[r²SCAN] Ag3SeF2 (Immm), (011) surface, ending in half a plane of Ag over F: out-of-plane displacement of outer silver atoms (positive away from the slab centre) = -0.79 Å
[r2SCAN+U shifted to the HSE06 gap] Cs2K4Fe2O5 (C2/m): n_b(589 nm) = 1.85, refractive index at 589 nm in a direction 44° from the a axis = 1.88, n (λ = 589 nm, E at 44° to c) = 1.92
[GGA-PBEsol] chalcopyrite cadmium germanium arsenide (I-42d), ε_[110] = -3%, uniaxial: frequency of the lowest Γ-point optical mode (negative values denote imaginary frequencies) = 40.03 cm⁻¹
[SCAN] Hf2NbMn3 (R-3m) (remark: doubtful: it includes the strain energy of another functional's geometry): formation enthalpy = -0.11 eV/atom
[r²SCAN] cubic CaSiO3 perovskite (Pm-3m), +4.5% biaxial strain in the (110) plane: theoretical density = 3.947 g/cm³, mean NN distance = 1.956 Å, min. O–1NN distance = 1.811 Å, longest O–neighbour distance in the first coordination sphere = 1.866 Å, perpendicular strain ε_⊥ along the (110) normal = -1.716 %; vs measured: CaSiO3 (cubic perovskite, Pm-3m): density = 4.258 g/cm³ (zero-pressure value from Birch-Murnaghan fit to high-pressure data, diamond-anvil X-ray diffraction)
[HSE] Ag2Mg2TeO6 (C2/m): computed band-gap energy = 2.62 eV
[r²SCAN] tetragonal In4Pd3RhSr2 (P-4m2): imaginary part of the interband dielectric function at 3 eV = 5.9, imaginary part of the interband dielectric function at 5 eV = 4.5
[HSE] Mg2HgZn3Se6 (P3m1), on the lattice of Mg2HgZn3S6: computed minimum direct band gap = 1.844 eV
[HSE] monoclinic PaCr2Tl3S6 (C2/m): computed band-gap energy = 0.00 eV
[r2SCAN+rVV10] CaPb2I6 (R-3m): formation enthalpy = -1.10 eV/atom
[r2SCAN with the gap of HSE06, with independent particles] monoclinic Nb5Ta2Zr5O5N15 (Cm), gap: HSE06: thickness needed to block 193 nm light to OD 3 = 68 nm, n (film, λ = 193 nm) = 2.18, film k at 193 nm = 1.55
[r²SCAN] orthorhombic Sn3Au2Sr2 (Cmcm): plasma energy ħω_p = 3.52 eV, Fermi-surface rms average of v_F = 6.09 ×10⁵ m/s, ρλ = 26.4 ×10⁻¹⁶ Ω m², smallest principal plasma frequency = 2.69 eV, ω_p,max = 4.28 eV, resistivity scaling figure of merit ρλ for the best axis = 17.5 ×10⁻¹⁶ Ω m²
[r²SCAN] tetragonal MoW (P4/nmm), (001) face, terminated by a half layer of Mo, with MoW beneath: surface energy σ = 3.50 J m-2
[r²SCAN] tetragonal K3SiF7 (P4/mbm): V_zz(Si) = 0.28 ×10²¹ V/m², η_Q(Si) = 0.81
[HSE] LiSmO2 (P21/c) (remark: 4f levels left out): computed band-gap energy = 5.20 eV
[r²SCAN] orthorhombic Zn9Li6N8 (Imm2): mean atomic volume = 10.1 A^3/atom